Simulation summary

tantalum nitride [No. 194]
functional: hybrid DFT (HSE06)
conventional cell volume: 42.57 Å³
number of formula units Z: 2

PtTiS₄ [No. 12]
functional: r2SCAN+rVV10
conventional cell volume: 233.2 Å³
number of formula units Z: 2

NaInSn₂ [No. 19]
functional: DFT (r2SCAN)
conventional cell volume: 480.2 Å³
number of formula units Z: 4

RbIn₂ClBr₂ [No. 139]
functional: DFT (r2SCAN)
conventional cell volume: 437.2 Å³
number of atoms in the cell: 12

CaMgBi [I4/mmm]
functional: optB86b-vdW
conventional cell volume (12 atoms): 333.9 Å³

Cs₂K₃NpO₆ [No. 12]
functional: DFT (r2SCAN)
conventional cell volume: 504.7 Å³
number of atoms in the cell: 24
volume per atom: 21.03 Å³

rock-salt indium nitride
functional: DFT-PBE
conventional cell volume (Z = 4): 103.6 Å³

Pb₃Se₂Te [No. 11]
functional: DFT (r2SCAN)
conventional cell volume: 374.1 Å³
number of atoms in the cell: 12

Zr₃Ir₆Fe₂Co [No. 12]
functional: DFT (r2SCAN)
remark: doubtful: the cell isn't fully relaxed
conventional cell volume: 369.3 Å³
number of atoms in the cell: 24

rubidium hexafluorosilicate [No. 225]
functional: PET-MAD-S 1.6 (machine-learned potential)
conventional cell volume (Z = 4): 593.9 Å³

cubic Sr₂NiIrO₆
functional: DFT (r2SCAN)
conventional cell volume (40 atoms): 483.2 Å³

LaRu2SiAs [I4mm]
functional: LAK
conventional cell volume (10 atoms): 187.2 Å³

Ti₄FeAu₃ [No. 123]
functional: EAM (force field)
conventional cell volume (8 atoms): 135.7 Å³

SnSiGe2 [C2/m]
functional: DFT-PBEsol
conventional cell volume: 395.2 Å³
number of atoms in the cell: 16
volume per atom: 24.70 Å³

MgLa₂Ir₃Ga₄ [No. 115]
functional: DFT-PBEsol
conventional cell volume: 191.3 Å³
number of formula units Z: 1
volume per atom: 19.13 Å³

La₂CaNi₂ [No. 65]
functional: r2SCAN+rVV10
conventional cell volume (10 atoms): 262.0 Å³

NaAgO [No. 215]
functional: SevenNet-l3i5 (machine-learned potential)
conventional cell volume: 183.7 Å³
number of formula units Z: 4

SrPb₃S₄ [No. 166]
functional: PET-OMAD-S (machine-learned potential)
conventional cell volume (hexagonal axes, Z = 3): 625.8 Å³

La2Cu2O5 [C2/c]
functional: r2SCAN+rVV10
conventional cell volume: 453.2 Å³
number of atoms in the cell: 36

Ta₃C₂ [No. 148]
functional: DFT (r2SCAN)
conventional cell volume (hexagonal axes): 383.1 Å³
number of atoms in the cell: 30

CsRbMn₂F₈ [No. 129]
functional: PBE+U
conventional cell volume: 399.6 Å³
number of formula units Z: 2

Ge₆N₇ [No. 175]
functional: DFT (r2SCAN)
conventional cell volume: 576.7 Å³
number of atoms in the cell: 26
volume per atom: 22.18 Å³

alpha-zirconium diiodide [No. 11]
functional: r2SCAN+D3(BJ)
conventional cell volume (12 atoms): 386.5 Å³

NbCu2Al [P4/mmm]
functional: rSCAN
conventional cell volume (4 atoms): 55.14 Å³

Ti₄ZrC₄ [No. 87]
functional: DFT-PBEsol
conventional cell volume (18 atoms): 209.6 Å³

ordered Al₀.₅In₀.₅P₀.₅As₀.₅ [No. 160]
functional: PET-OMat-S (machine-learned potential)
conventional cell volume (hexagonal axes): 298.9 Å³
number of atoms in the cell: 12
volume per atom: 24.91 Å³

Mo₆GaAs [No. 200]
functional: DFT-PBE
conventional cell volume (Z = 1): 122.0 Å³

WAlO4 [P21/c]
functional: DFT (r2SCAN)
conventional cell volume (Z = 2): 121.7 Å³
volume per atom: 10.14 Å³

Th2Co2Sn [Cmmm]
functional: DFT (r2SCAN)
conventional cell volume (Z = 2): 222.2 Å³
volume per atom: 22.22 Å³

ordered Ga₀.₅Al₀.₂₅In₀.₂₅As₀.₇₅Sb₀.₂₅ [No. 25]
functional: PET-OMAD-S (machine-learned potential)
conventional cell volume: 202.9 Å³
number of atoms in the cell: 8

VMoSb₄ [No. 8]
functional: PET-OMAD-S (machine-learned potential)
conventional cell volume (12 atoms): 246.3 Å³

BaAg₂S₂ [No. 164]
functional: DFT-PBEsol
conventional cell volume (Z = 1): 114.1 Å³